First-principles data

| compound | space group | functional | result |
|---|---|---|---|
| tetragonal RuPtCuAl6 intermetallic | P4mm | GGA-PBEsol | unit-cell volume (Z = 1) 151.3 Å³ |
| hexagonal Ni2SiSe | P-6m2 | GGA-PBE | unit-cell volume (4 atoms) 56.48 Å³ |
| cubic Sm4MnCd intermetallic | F-43m | GGA-PBE | unit-cell volume (96 atoms) 2676 Å³ |
| rhombohedral Mg2Cd4ZnSe7 (magnesium cadmium zinc selenide) | R3m | GGA-PBEsol | unit-cell volume (hexagonal axes) 1124 Å³; number of formula units Z 3 |
| ilmenite cadmium metatitanate | - | MACE-MPA-0 (machine-learned potential) | unit-cell volume (hexagonal axes, 30 atoms) 367.4 Å³ |
| hexagonal barium gallate (BaGa2O4) | P6322 | r2SCAN meta-GGA | unit-cell volume (Z = 2) 222.9 Å³ |
| rhombohedral In4HgSb4Se | R3m | r2SCAN meta-GGA | unit-cell volume (hexagonal axes) 1027 Å³; number of formula units Z 3 |
| tetragonal AuPd2In intermetallic | P4/mmm | r2SCAN meta-GGA | unit-cell volume (Z = 1) 66.70 Å³ |